Simulation summary

cubic cadmium sulfide (100) with an iron diphosphide (101) overlayer / r2SCAN+rVV10 / work of separation 1.62 J/m² / shortest distance across 2.10 Å / interface dipole -1.34 eV